Simulation summary

## La2WO6 (space group Pmn21, no. 31)
r²SCAN results
unit cell volume (54 atoms): 814.9 Å³
volume per atom: 15.09 Å³

## La2CoO4 (space group Cmmm, no. 65)
GGA-PBEsol results
remark: not the ground state
unit cell volume: 179.2 Å³
number of formula units Z: 2
volume per atom: 12.80 Å³